Calculated properties

Calculations on Ho6RhBi2 (P-62m, #189) with r2SCAN+rVV10 yield a mean net atomic charge of Ho from Bader analysis of 1.13 e, a mean net atomic charge of Rh from Bader analysis of -2.90 e and a mean net atomic charge of Bi from Bader analysis of -1.96 e.
With r2SCAN+U+rVV10, we obtain for KFe3Cl12 (R3c, #161) a mean net atomic charge of K from Bader analysis of 0.87 e, a mean net atomic charge of Fe from Bader analysis of 1.59 e and a mean net atomic charge of Cl from Bader analysis of -0.47 e.
With r2SCAN meta-GGA, we obtain for Zr6ZnGa (P4/mmm) a mean net atomic charge of Zr from Bader analysis of 0.49 e, a mean net atomic charge of Zn from Bader analysis of -1.38 e and a mean net atomic charge of Ga from Bader analysis of -1.57 e.
Calculations on Li2Mn2OF6 (P-1) with r2SCAN+U yield a mean net atomic charge of Li from Bader analysis of 0.92 e, a mean net atomic charge of Mn from Bader analysis of 1.96 e, a mean net atomic charge of O from Bader analysis of -1.11 e and a mean net atomic charge of F from Bader analysis of -0.78 e.
Calculations on ordered NiIn0.2Al0.8 (P4/mmm, #123) with r2SCAN meta-GGA yield a mean net atomic charge of Ni from Bader analysis of -1.56 e, a mean net atomic charge of In from Bader analysis of 0.32 e and a mean net atomic charge of Al from Bader analysis of 1.87 e.
With r2SCAN+U, we obtain for BaCuPuO5 (C2/c, #15) a mean net atomic charge of Ba from Bader analysis of 1.63 e, a mean net atomic charge of Cu from Bader analysis of 1.16 e, a mean net atomic charge of Pu from Bader analysis of 2.67 e and a mean net atomic charge of O from Bader analysis of -1.09 e.
Calculations on YNiGe (Pnma, #62) with r2SCAN meta-GGA yield a mean net atomic charge of Y from Bader analysis of 1.67 e, a mean net atomic charge of Ni from Bader analysis of -0.69 e and a mean net atomic charge of Ge from Bader analysis of -0.97 e.
Calculations on Mg2Ni3Sn (P63/mmc, #194) with r2SCAN meta-GGA yield a mean net atomic charge of Mg from Bader analysis of 1.58 e, a mean net atomic charge of Ni from Bader analysis of -0.91 e and a mean net atomic charge of Sn from Bader analysis of -0.42 e.
With r2SCAN+rVV10, we obtain for Tl8Po3 (C2/m, #12) a mean net atomic charge of Tl from Bader analysis of 0.21 e and a mean net atomic charge of Po from Bader analysis of -0.57 e.
With r2SCAN meta-GGA, we obtain for lithium orthotantalate (Li3TaO4) (P2/c, #13) a mean net atomic charge of Li from Bader analysis of 0.90 e, a mean net atomic charge of Ta from Bader analysis of 2.93 e and a mean net atomic charge of O from Bader analysis of -1.41 e.
With r2SCAN meta-GGA, we obtain for NiIrCu2 (C2/m, #12) a mean net atomic charge of Ni from Bader analysis of 0.11 e, a mean net atomic charge of Ir from Bader analysis of -0.48 e and a mean net atomic charge of Cu from Bader analysis of 0.19 e.
Calculations on ordered Ba0.375Ca0.625 (Cmmm, #65) with r2SCAN meta-GGA yield a mean net atomic charge of Ba from Bader analysis of 0.56 e and a mean net atomic charge of Ca from Bader analysis of -0.33 e.